| Formula | Space group | Method | Absorption cross section per particle volume (C_abs/V) for a small sphere immersed in water, 400 to 700 nm [μm²/μm³] | Absorption cross section per particle volume (C_abs/V) for a small sphere immersed in water, 700 to 1350 nm [μm²/μm³] |
|---|---|---|---|---|
| Y₂In₃Si | #25 | r2SCAN meta-GGA | 14 | 4.5 |
| Mg₄Rh₂Ag₃ | #164 | r2SCAN meta-GGA | 25 | 4.2 |